First-principles data

1. Ir2Se3 [R-3c], holes: HSE06 with spin–orbit coupling S (900 K, doping 1e+18 cm⁻³) 596 μV K⁻¹, S (900 K, doping 1e+19 cm⁻³) 460 μV K⁻¹, S (900 K, doping 1e+20 cm⁻³) 284 μV K⁻¹, S (900 K, doping 1e+21 cm⁻³) 140 μV K⁻¹
2. Sr2ZnSbN [P21/m], electrons: r2SCAN with spin–orbit coupling (remark: The undoped crystal's own electrons and holes change the coefficient by 10 μV/K or more up to 10¹⁸ per cm³ at 600 K and up to 10¹⁹ at 900 K, and the second set's often at heavier doping and lower temperature too. Those values, of which some even have their sign reversed, hang on the gap, and on giving electrons and holes the same relaxation time. r2SCAN usually makes a gap too narrow. HSE06 gives these bands a gap of 1.00 eV) S (900 K, doping 1e+18 cm⁻³) 155 μV K⁻¹, S (900 K, doping 1e+19 cm⁻³) -380 μV K⁻¹, S (900 K, doping 1e+20 cm⁻³) -319 μV K⁻¹, S (900 K, doping 1e+21 cm⁻³) -134 μV K⁻¹
3. CH4LiO3P [P21/c, No. 14], free carriers (electrons): r2SCAN with spin–orbit coupling S (900 K, doping 1e+18 cm⁻³) -574 μV K⁻¹, S (900 K, doping 1e+19 cm⁻³) -376 μV K⁻¹, S (900 K, doping 1e+20 cm⁻³) -188 μV K⁻¹
4. zinc hydrazinecarboxylate [Pc, No. 7], free carriers (electrons): HSE06 with spin–orbit coupling S (900 K, doping 1e+18 cm⁻³) -722 μV K⁻¹, S (900 K, doping 1e+19 cm⁻³) -524 μV K⁻¹, S (900 K, doping 1e+20 cm⁻³) -327 μV K⁻¹, S (900 K, doping 1e+21 cm⁻³) -141 μV K⁻¹